At the DFT-HSE06 level, interstitial Se in MgHgSe2 [P3m1] shows a transition level ε(2+/+) measured from the VBM of 0.32 eV, a transition level ε(2+/+) measured down from the CBM of 0.82 eV, a transition level ε(+/0) measured from the VBM of 0.44 eV and a transition level ε(+/0) measured down from the CBM of 0.70 eV.

According to DFT-r2SCAN, an Al-for-Sc substitution adjacent to a Mg-for-Sc substitution in C-type O3Sc2 (remark: the host may rearrange around Al_Sc–Mg_Sc(+1); the host may rearrange around Al_Sc–Mg_Sc(+2)) has a transition level ε(2+/+) measured from the VBM of -0.19 eV.

According to DD-RSH-CAM, a vacant O site in Ca2O7V2 [C2/m] (Wyck. 2c, x/a = 0, y/b = 0, z/c = 0.5) (remark: further charges may be stable) has a transition level ε(2+/+) measured from the VBM of 3.87 eV and a transition level ε(+/0) measured from the VBM of 6.61 eV.

According to DFT-HSE06, a Sc-for-Mg substitution in AlLa3MgS7 [P63] has a transition level ε(+/0) measured from the VBM of 2.91 eV, a transition level ε(+/0) measured down from the CBM of 0.46 eV, a transition level ε(0/−) measured from the VBM of 3.35 eV and a transition level ε(0/−) measured down from the CBM of 0.02 eV.

According to r²SCAN with HSE06 band edges, a N-for-O substitution in B2BiO6Sc [R-3] has a transition level ε(2+/+) measured from the VBM of 0.62 eV, a transition level ε(2+/+) measured down from the CBM of 4.51 eV, a transition level ε(+/0) measured from the VBM of 0.70 eV, a transition level ε(+/0) measured down from the CBM of 4.43 eV, a transition level ε(0/−) measured from the VBM of 1.58 eV and a transition level ε(0/−) measured down from the CBM of 3.55 eV.

At the DFT-HSE06 level, Cd vacancy in MgCd3Te4 [P-43m] (remark: further charges may be stable) shows a transition level ε(2+/0) measured from the VBM of 0.37 eV, a transition level ε(2+/0) measured down from the CBM of 1.62 eV, a transition level ε(0/2−) measured from the VBM of 0.70 eV and a transition level ε(0/2−) measured down from the CBM of 1.30 eV.

According to r²SCAN with HSE06 band edges, a N-for-O substitution in pectolite (Ca2HNaO9Si3) (Wyckoff position 2i (0.23, 0.59, 0.6)) has a transition level ε(+/0) measured from the VBM of 0.34 eV, a transition level ε(+/0) measured down from the CBM of 6.42 eV, a transition level ε(0/−) measured from the VBM of 2.84 eV and a transition level ε(0/−) measured down from the CBM of 3.92 eV.

At the DFT-HSE06 level, a vacant O site in δ′-O3SiSr (crystallographic site 4e, x/a = 0.4, y/b = 0.63, z/c = 0.55) (remark: further charges may be stable) shows a transition level ε(2+/0) measured from the VBM of 3.59 eV and a transition level ε(2+/0) measured down from the CBM of 2.92 eV.

At the DFT-HSE06 level, a F-for-Se substitution in Cu2GeHgSe2Te2 [C2] shows a transition level ε(+/0) measured from the VBM of 0.42 eV and a transition level ε(+/0) measured down from the CBM of 0.00 eV.

According to DFT-HSE06, a vacant S site in Mg2SSe [R-3m] has a transition level ε(2+/+) measured from the VBM of 1.74 eV, a transition level ε(2+/+) measured down from the CBM of 1.16 eV, a transition level ε(+/0) measured from the VBM of 1.98 eV and a transition level ε(+/0) measured down from the CBM of 0.92 eV.

According to DFT-HSE06, Cl vacancy in Tm4O4(BO3)Cl [P21/c] (remark: further charges may be stable; 4f levels left out) has a transition level ε(+/0) measured from the VBM of 4.85 eV, a transition level ε(+/0) measured down from the CBM of 1.68 eV, a transition level ε(0/−) measured from the VBM of 5.55 eV and a transition level ε(0/−) measured down from the CBM of 0.98 eV.

According to DFT-HSE06, Sn on Hf's site next to interstitial H in monoclinic HfO2 [P21/c] has a transition level ε(+/−) measured from the VBM of 4.03 eV, a transition level ε(+/−) measured down from the CBM of 1.65 eV, a transition level ε(−/3−) measured from the VBM of 4.66 eV and a transition level ε(−/3−) measured down from the CBM of 1.03 eV.

According to r²SCAN with HSE06 band edges, a C-for-O substitution in cubic Dy2O3 (remark: 4f levels left out) has a transition level ε(4+/3+) measured from the VBM of 2.38 eV, a transition level ε(4+/3+) measured down from the CBM of 3.11 eV, a transition level ε(3+/2+) measured from the VBM of 2.41 eV, a transition level ε(3+/2+) measured down from the CBM of 3.07 eV, a transition level ε(2+/+) measured from the VBM of 3.02 eV and a transition level ε(2+/+) measured down from the CBM of 2.47 eV.

According to DD-RSH-CAM, Pd at an interstitial site in AlN has a transition level ε(4+/3+) measured from the VBM of 0.21 eV, a transition level ε(4+/3+) measured down from the CBM of 6.26 eV, a transition level ε(3+/2+) measured from the VBM of 0.62 eV, a transition level ε(3+/2+) measured down from the CBM of 5.85 eV, a transition level ε(2+/+) measured from the VBM of 1.93 eV and a transition level ε(2+/+) measured down from the CBM of 4.54 eV.

According to r²SCAN+rVV10 with HSE06 band edges, a F-for-S substitution in Cd3SSe2 [Cc] has a transition level ε(+/0) measured from the VBM of 1.67 eV and a transition level ε(+/0) measured down from the CBM of 0.02 eV.

According to DFT-HSE06, H at an interstitial site in Al2Ba3F12 [Pnnm] has a transition level ε(+/−) measured from the VBM of 6.25 eV and a transition level ε(+/−) measured down from the CBM of 2.97 eV.